Calculated properties

## TaTiTbN₄ in P4/nmm
DFT (r2SCAN) results
formation energy: -1.57 eV/atom

## CoCsF₄ in I4/mcm
r2SCAN+U results
formation energy: -2.54 eV/atom

## Bi₂InPa in P4/mmm
r2SCAN+rVV10 results
formation energy: -0.23 eV/atom

## CuLa₄Mg in P4/mmm
DFT (PBEsol) results
formation energy: -0.04 eV/atom

## BeCd₂MgSSe₃ in Pm
hybrid DFT (HSE06) results
formation energy: -0.88 eV/atom

## Cs₂SICl₃Br₂ in Fmm2
PBEsol+D3(BJ) results
remark: doubtful: it includes the strain energy of another functional's geometry
formation energy: -1.21 eV/atom

## ordered Sr₅Mg₀.₅Cd₀.₅ in I4/mmm
hybrid DFT (HSE06) results
formation energy: -0.05 eV/atom

## WPtRhCo in Ama2, 1 + 1 superlattice
rev-vdW-DF2 results
remark: doubtful: it includes the strain energy of another functional's geometry
formation energy: -0.20 eV/atom

## RuTi₂LaNa₂O₉ in P3̄c1
r2SCAN+U results
formation energy: -2.71 eV/atom

## SnCoMgCaS₄ in Pm
DFT (r2SCAN) results
formation energy: -1.24 eV/atom

## CsV2P5O16 in Pc
r2SCAN+U results
formation energy: -2.54 eV/atom

## SnTi₃C in Pm3̄m
optB88-vdW results
remark: doubtful: it includes the strain energy of another functional's geometry
formation energy: -0.63 eV/atom